Simulation summary

AlB7N8 (space group No. 8) by PBE+D3(BJ) => unit cell volume (Z = 2) 304.7 Å³
Pd3Ag4 (space group Immm) by r2SCAN+D3(BJ)-ATM => volume of the unit cell (14 atoms) 223.6 Å³, volume per atom 15.97 Å³
Ge3S2Se4 (space group No. 164) by rev-vdW-DF2 => cell volume V (9 atoms) 197.5 Å³
V7NbIn24O56 (space group No. 42) by DFT-r2SCAN => unit cell volume (Z = 4) 4249 Å³
Ti2Zn (space group P63/mmc) by DFT (LDA) => cell volume V (6 atoms) 90.11 Å³
Bi2ZnK4 (space group No. 20) by WC => unit cell volume (Z = 4) 1105 Å³
B4NAsSb2 (space group P3m1) by PET-OMat-S (machine-learned potential) => unit-cell volume (8 atoms) 115.6 Å³
Al4Nb2Ca (space group No. 139) by DFT-r2SCAN => unit cell volume 263.1 Å³, number of atoms in the cell 14, volume per atom 18.79 Å³
FeMg2O4 (space group No. 65) by r2SCAN+U => cell volume 142.5 Å³, number of formula units Z 2
C10H14Cl6Ga2S2 (space group C2/c) by r2SCAN+rVV10 => unit cell volume (136 atoms) 1903 Å³
CoScSi (space group No. 194) by DFT-r2SCAN => unit-cell volume (6 atoms) 88.08 Å³, volume per atom 14.68 Å³
Ta3Cr3C2N4 (space group P3m1) by DFT-PBEsol => volume of the unit cell (Z = 1) 115.0 Å³